DFT results

* LaZn₂PN₄ in #121: DFT-r2SCAN field gradient Vzz (La) 10.6 ×10²¹ V/m², field gradient's asymmetry (La) 0.00, quadrupole coupling size (La) 52.8 MHz, highest NQR line (La) 11.3 MHz, field gradient Vzz (Zn) 8.29 ×10²¹ V/m², field gradient's asymmetry (Zn) 0.00